{"formula": "rhombohedral AgLaO2", "sg": "R-3m", "xc": "DFT (r2SCAN)", "unit cell volume (hexagonal axes, 12 atoms) [Å³]": 233.3}
{"formula": "rhombohedral AsGaInN", "sg": "R3m", "xc": "DFT (r2SCAN)", "cell volume (hexagonal axes) [Å³]": 229.0, "number of formula units Z": 3}
{"formula": "tetragonal Al5HfMn2", "sg": "I4/mmm", "xc": "DFT (r2SCAN)", "unit cell volume [Å³]": 242.7, "number of formula units Z": 2}
{"formula": "rhombohedral Ag4As2Sr", "sg": "R-3m", "xc": "DFT-PBE", "unit-cell volume (hexagonal axes) [Å³]": 449.8, "number of formula units Z": 3}